DFT results

r2SCAN meta-GGA gives Zr6AlSn (P-6m2) a zz component of the Al electric-field-gradient tensor in its principal axis system of -0.12 ×10²¹ V/m², an asymmetry parameter of the electric field gradient at Al of 0.00, a magnitude of C_Q(Al) of 0.433 MHz, a frequency of the uppermost Al NQR line of 0.130 MHz, a zz component of the Sn electric-field-gradient tensor in its principal axis system of -0.29 ×10²¹ V/m² and an asymmetry parameter of the electric field gradient at Sn of 0.00.
r2SCAN meta-GGA gives AgCuScF6 (C2/c) an elastic stiffness C44 of 13.8 GPa, an elastic stiffness C55 of 12.7 GPa, an elastic stiffness C66 of 15.6 GPa, an elastic stiffness C15 of 3.2 GPa, an elastic stiffness C25 of -8.1 GPa and an elastic stiffness C35 of -0.1 GPa.
HSE06 hybrid DFT predicts that tetragonal Pa2Sn4O9 (I4/m) has a calculated smallest direct gap of 3.31 eV.
r2SCAN meta-GGA predicts that monoclinic LiCe2O2S2 (C2/m) has a ΔE_f of -2.80 eV atom⁻¹.
DD-RSH-CAM gives K on Ba's site in Ba3In2O6 (I4/mmm) (site 4e at 0 0 0.18) (remark: further charges may be stable) a (0/-) thermodynamic transition level above the valence band edge of 0.96 eV and a (0/-) thermodynamic transition level below the conduction band edge of 2.14 eV.
r2SCAN meta-GGA predicts that L12 TiAl3 has a mean on-site force constant Φ_ii of Ti of 149 N/m and a mean on-site force constant Φ_ii of Al of 124 N/m.
r2SCAN meta-GGA gives triclinic AgV2O6 (P-1) an Ag-projected mean phonon frequency of 142 cm^-1, a V-projected mean phonon frequency of 351 cm^-1 and an O-projected mean phonon frequency of 432 cm^-1.
r²SCAN+rVV10 with HSE06 band edges gives Ima2 Sr2In2O5(100)/C2/m Al2O3(100) an E_v(Sr2In2O5) - E_v(Al2O3) of 1.27 eV and an E_c(Sr2In2O5) - E_c(Al2O3) of -3.07 eV.
r²SCAN with HSE06 band edges predicts that a Hf antisite on the As site (Hf_As) in monoclinic HfAs2O7 (P21/c) (crystallographic site 4e, x/a = 0.28, y/b = 0.69, z/c = 0.57) has a ZPL (e⁻ capture at q = 0) of 4.46 eV, a relaxation energy for electron capture in charge state 0 of 1.38 eV, a mean phonon energy ħω for electron capture at q = 0 of 57 meV, a S (Huang–Rhys, lower bound) for e⁻ capture at q = 0 of 24.2, a classical barrier for nonradiative electron capture in the 0 charge state of 1.71 eV and a PL peak position for radiative electron capture by the 0 charge state of 3.07 eV.
r2SCAN meta-GGA predicts that the (20-1) surface of Ti5S8 (C2/m) (ending in Ti over 4 S) has a work function Φ of 2.87 eV.
r²SCAN+rVV10 predicts that the Im-3m Na(110)/I4/m Ti5Te4(100) interface has a work of separation per unit area of 0.491 J m-2, a shortest distance across the interface of 3.16 Å and a contact potential difference of -0.861 eV.
r2SCAN meta-GGA gives rhombohedral PbZnF6 (R-3) an elastic stiffness C11 of 47.1 GPa, an elastic stiffness C12 of -2.7 GPa, an elastic stiffness C13 of 25.8 GPa, an elastic stiffness C33 of 76.8 GPa, an elastic stiffness C44 of 39.0 GPa and an elastic stiffness C14 of -17.4 GPa.